With HSE03, we obtain for CaO₄Sr₃ (space group Pm-3m, No. 221) a unit cell volume of 131.7 Å³, a number of formula units Z of 1 and a volume per atom of 16.46 Å³.
With rSCAN, we obtain for zinc-blende InP (space group F-43m, No. 216) a unit cell volume of 205.1 Å³, a number of atoms in the cell of 8 and a volume per atom of 25.64 Å³.
Calculations on AlNi₃Pd₂ (space group C2/m, No. 12) with r²SCAN yield a unit cell volume (12 atoms) of 149.2 Å³.
With MACE-MPA-0 (machine-learned potential), we obtain for TaNiSi (space group R-3m) a unit cell volume (hexagonal axes) of 276.0 Å³ and a number of formula units Z of 6.
With r²SCAN, we obtain for Ag₄O₃ (space group C2/c, No. 15) a unit cell volume of 449.4 Å³ and a number of atoms in the cell of 28.
Calculations on ScAgAu (space group I4mm) with PET-OMat-S (machine-learned potential) yield a unit cell volume (6 atoms) of 112.9 Å³.
Calculations on BiGe₂Hg₂P₃ (space group C2, No. 5) with GGA-PBEsol yield a unit cell volume of 394.7 Å³, a number of formula units Z of 2 and a volume per atom of 24.67 Å³.
With GGA-PBEsol, we obtain for Al₂NiTi (space group Cmcm, No. 63) a unit cell volume (16 atoms) of 227.4 Å³.
Calculations on Sn3SiGe4 (space group P3m1) with PET-OMat-S (machine-learned potential) yield a unit cell volume (8 atoms) of 223.7 Å³.
Calculations on As₂CeLiPd₂ (space group P-3m1, No. 164) with r²SCAN yield a unit cell volume (Z = 1) of 108.4 Å³ and a volume per atom of 18.07 Å³.
With GGA-PBE, we obtain for HfSi2O6 (space group C222) a unit cell volume (18 atoms) of 310.7 Å³ and a volume per atom of 17.26 Å³.
Calculations on Co2CrN3 (space group Imm2) with r²SCAN yield a unit cell volume (12 atoms) of 120.0 Å³ and a volume per atom of 10.00 Å³.